crystal  symmetry  theory  result
BaSrAuAs  F-43m  r2SCAN+rVV10  mean phonon frequency (Ba) 86 cm-1; mean phonon frequency (Sr) 94 cm-1; mean phonon frequency (Au) 47 cm-1; mean phonon frequency (As) 111 cm-1
Sc2MoO6  P42/mnm  r²SCAN  mean phonon frequency (Sc) 259 cm-1; mean phonon frequency (Mo) 250 cm-1; mean phonon frequency (O) 430 cm-1
La2CuP2O  C2/m  r²SCAN  mean phonon frequency 204 cm-1; Debye temperature of the mean phonon frequency 392 K; widest phonon gap 34 cm-1; zero point energy 38.0 meV/atom; isochoric specific heat at 298 K 0.324 J/(g K)
Ba2Cd2Sb3  C2/m  r2SCAN+rVV10  mean phonon frequency (Ba) 81 cm-1; mean phonon frequency (Cd) 88 cm-1; mean phonon frequency (Sb) 103 cm-1